crystal & space group & case & experimental value & method & remark & result \\
\hline
cubic nickel monoaluminide (110) deposited on tetragonal cadmium silicon arsenide (110) & - & - & - & r2SCAN+rVV10 with HSE06 band edges & this method failed a lab check: a barrier's change between two metals on one substrate & electron barrier 0.58 eV; hole barrier 0.87 eV \\
Pd6Ga2Sb & P-62m & - & - & r2SCAN & - & mean interband ε2 from 800 to 2500 nm 27 \\
Ge(SeO3)2 & P2_1/c & - & density = 4.336 g/cm³ (α, monoclinic, single crystal, X-ray density from lattice parameters) & r2SCAN & - & energy above hull 0.0 meV/atom; cohesive energy 4.01 eV/atom; density 4.26 g/cm³ \\
cubic antiperovskite Ba3SnO & - & -1.5% uniaxial strain along [001] & - & r2SCAN & - & energy relative to the unstrained cell 1.677 meV/atom; uniaxial stress, positive in tension -1.022 GPa \\
MgHgSn2P4 & I-4 & vacancy on the Mg sublattice (VMg) & - & HSE06 & further charges may be stable & transition level above valence band (+2/+1) 0.58 eV; transition level below conduction band (+2/+1) 0.77 eV; transition level above valence band (+1/-2) 0.74 eV; transition level below conduction band (+1/-2) 0.61 eV \\
bcc molybdenum(100) with a tetragonal zirconia(001) overlayer & - & - & - & r2SCAN+rVV10 & an idealized interface; this method failed its lab check & inverse interface capacitance with relaxed ions -0.3 m²/F; added equivalent oxide thickness with relaxed ions -0.1 Å \\
AgBi2PtO6 & R3 & - & - & r2SCAN & - & plasma frequency 1.78 eV; rms Fermi velocity 1.98 ×10⁵ m/s; resistivity times mean free path 31.9 ×10⁻¹⁶ Ω m²; lowest plasma frequency 1.63 eV; highest plasma frequency 1.86 eV; resistivity times mean free path along best axis 31.0 ×10⁻¹⁶ Ω m² \\
Sc2Zn6Sn3 & P-62m & - & - & r2SCAN & - & resistivity times mean free path along worst axis 38.1 ×10⁻¹⁶ Ω m² \\
Nb2W3C2N3 & P-6m2 & - & - & PBEsol & - & lowest optical phonon at the zone centre (negative if imaginary) 84.84 cm⁻¹; resistivity from phonons at 300 K (in the basal plane) 33.29 μΩ cm; electron-phonon coupling constant λ 0.347; electrons' mean free path at 300 K 5.777 nm \\
Hf2TeO6 & P21/c & - & - & r2SCAN+rVV10 & - & density 8.58 g/cm³; energy above competing phases 27 meV/atom; cohesive energy 6.59 eV/atom \\
C15H10O6Zn & P2/c & - & - & r2SCAN+rVV10 & - & hydrostatic bulk modulus 18.0 GPa \\
AgIn3Se5 & P1 & - & - & r2SCAN and r2SCAN+rVV10 & - & highest polar longitudinal frequency 243 cm-1 \\